First-principles data

| formula | functional | remark | result |
|---|---|---|---|
| PrMg(110) (Pm-3m) grown on Dy2O3(110) (Ia-3) | r2SCAN+rVV10 | this method failed a lab check: work of separation | ideal work of separation (W_sep) 1.87 J m-2 |
| Ce(111)/YF3(111) (β-YF3 type) interface | r2SCAN+rVV10 | this method failed a lab check: a work of adhesion's change between two substrates | separation work 0.990 J m-2; Wad (capped at 2γ_metal) 0.988 J m-2; angle of contact 108 ° |
| Co2FeAl(111) (Fm-3m) grown on WSe2(0001) (P63/mmc) | r2SCAN+rVV10 | this method failed a lab check: work of separation | ideal work of separation (W_sep) 1.16 J m-2 |
| CaTe(100) (Fm-3m) grown on CuAlS2(110) (I-42d) | r2SCAN+rVV10 | - | ideal work of separation (W_sep) 0.457 J m-2; minimum distance across the interface d_min 2.70 Å; interface dipole -1.13 eV |
| R-3m PdCoO2(01-12) on Pm-3m RbHgF3(110) | r2SCAN+rVV10 | this method failed a lab check: work of separation | ideal work of separation (W_sep) 1.29 J m-2 |
| Fm-3m AgBr(100) on Fm-3m ScN(100) | r2SCAN+rVV10 | - | ideal work of separation (W_sep) 0.756 J m-2; minimum distance across the interface d_min 2.24 Å; interface dipole 1.14 eV |
| YB4(100) (P4/mbm) grown on CaO2H2(0001) (P-3m1) | r2SCAN+rVV10 | this method failed a lab check: work of separation | ideal work of separation (W_sep) 1.37 J m-2 |
| Fd-3m LaRh2(110) on C2/m Zn2V2O7(021) | r2SCAN+rVV10 | this method failed a lab check: work of separation | ideal work of separation (W_sep) 1.95 J m-2 |
| Co(111) (Fm-3m) grown on Hf(0001) (P63/mmc) | r2SCAN+rVV10 | - | ideal work of separation (W_sep) 4.89 J m-2; minimum distance across the interface d_min 2.46 Å; contact potential difference (CPD) 0.708 eV |
| WSe2(0001) (P63/mmc) grown on Mg2GeO4(111) (Fd-3m) | r2SCAN+rVV10 | - | ideal work of separation (W_sep) 0.44 J m-2; minimum distance across the interface d_min 2.96 Å; interface dipole -0.43 eV |
| P63/mmc WSe2(0001) on P4/nmm LaOF(001) | r2SCAN+rVV10 | - | ideal work of separation (W_sep) 0.28 J m-2; minimum distance across the interface d_min 3.00 Å; interface dipole -0.73 eV |
| Tc(0001) (P63/mmc) grown on TiAl(101) (P4/mmm) | r2SCAN+rVV10 | - | ideal work of separation (W_sep) 5.06 J m-2; minimum distance across the interface d_min 2.67 Å; contact potential difference (CPD) 0.24 eV |